First-principles data

amorphous N55Si40H5 at 2.577 g/cm³; r2SCAN+rVV10 (remark: a learned potential made the glass; the glass is under strong stress); average Born dynamical charge of hydrogen 0.33 e; average Born dynamical charge of nitrogen -2.38 e; average Born dynamical charge of silicon 3.21 e
hexagonal Hf2Ta2Al3 [P6/mmm, no. 191], (10-11) surface, terminated by a half-occupied layer of Al over Ta; r2SCAN; surface energy per unit area 2.42 J/m2
K2GeAs2 [Ibam]; r2SCAN with spin–orbit coupling (remark: The undoped crystal's own electrons and holes change the coefficient by 10 μV/K or more up to 10¹⁸ per cm³ at 900 K, and the second set's often at heavier doping and lower temperature too. Those values hang on the gap, and on giving electrons and holes the same relaxation time. r2SCAN usually makes a gap too narrow. HSE06 gives these bands a gap of 1.58 eV); undoped a-axis Seebeck coefficient at 600 K -812 uV/K; undoped a-axis Seebeck coefficient at 900 K -510 uV/K; intrinsic Seebeck coefficient along the b axis at 600 K -421 uV/K; intrinsic Seebeck coefficient along the b axis at 900 K -398 uV/K; intrinsic Seebeck coefficient along the c axis at 600 K 259 uV/K; intrinsic Seebeck coefficient along the c axis at 900 K 93 uV/K
rhombohedral Hf5Al2N3 [R-3m, no. 166], +1% uniaxial strain along [11-20], other dimensions held; r2SCAN; mean nearest-neighbour distance 2.380 Å; shortest Hf–X distance (X in the first shell) 2.233 Å; longest Hf–neighbour distance in the first coordination sphere 2.291 Å
orthorhombic Pb2BiAlS5 [Cmc21, no. 36]; r2SCAN; average volume of lead atoms by Bader partitioning 24.3 Å3; average volume of bismuth atoms by Bader partitioning 21.9 Å3; average volume of aluminum atoms by Bader partitioning 5.3 Å3; average volume of sulfur atoms by Bader partitioning 29.0 Å3
orthorhombic Na2FeN2 [Ibam, no. 72]; r2SCAN; average volume of sodium atoms by Bader partitioning 8.8 Å3; average volume of iron atoms by Bader partitioning 10.0 Å3; average volume of nitrogen atoms by Bader partitioning 18.5 Å3
rhombohedral CaMg2Al9 [R-3m, no. 166]; r2SCAN; L* 91; CIELAB a* 0.00; colour coordinate b* 0.00; C* value in CIELAB color space 0.00
monoclinic Rb3Sr2PaS6 [C2/m, no. 12]; r2SCAN+rVV10; ΔE_hull 0.0 meV atom⁻¹; cohesion energy 4.65 eV/atom; mass density 4.00 g/cc; DFT+SOC formation energy -2.014 eV/atom
Ta4C2SbAs [P-6m2], (11-20) surface, 8.3 Å film; HSE12s; calculated electronic band gap 0.00 eV
orthorhombic TiSnO4 [Cmmm, no. 65], (100) surface; the study of adsorption in HSE06+D4 (starting from r2SCAN's structures); energy change on hydrogen adsorption using the HSE06 hybrid functional with Grimme's D4 dispersion -1.24 eV
triclinic Mg5CdS2Se2Te2 [P1, no. 1], on the lattice of Mg5ZnS2Se2Te2; HSE06; lowest Γ-point phonon frequency excluding acoustic modes (imaginary reported as negative) 45.27 cm-1
monoclinic KBi5S8 [Cm, no. 8]; r2SCAN+rVV10; compression modulus 28 GPa